Simulation summary

BaPdGe2Si in I4mm
functional: DFT (r2SCAN)
cell volume V: 210.5 Å³
number of atoms in the cell: 10

CdHg2S3 in I-4m2
functional: Stillinger-Weber (force field)
cell volume V (Z = 2): 300.4 Å³

Ba2TiSnO6 in P4/mmm
functional: CHGNet 0.3.0 (machine-learned potential)
cell volume V: 139.3 Å³
number of atoms in the cell: 10

Ba2Mg3In in R-3m
functional: hybrid DFT (HSE06)
cell volume V (hexagonal axes, Z = 3): 593.9 Å³
volume per atom: 32.99 Å³